Calculated properties

Compound; Symmetry; Functional; Remark; Onset of direct absorption at 1 per μm [eV]; Theoretical onset above band gap [eV]; Onset of direct absorption at 10 per μm [eV]; Direct absorption at 589 nm [per μm]; Efficiency of an ideal solar cell 0.5 μm thick by direct absorption [%]
hexagonal Cu4(NH3)(CN2)2; P63mc; r²SCAN shifted to the HSE06 gap; -; 3.14; 0.03; 3.35; 0.00; 3.1
monoclinic CaCuGeO4·H2O; P21/c; r²SCAN shifted to the HSE06 gap; -; 4.17; 0.00; 4.17; 0.00; 0.0
rhombohedral Tl2HfTe3O12; R-3m; r²SCAN shifted to the HSE06 gap; -; 4.37; 0.83; 4.79; 0.00; 0.0
Nd4Ge3S12; R3c; r²SCAN shifted to the HSE06 gap; 4f levels left out; 3.12; 0.18; 3.61; 0.00; 3.3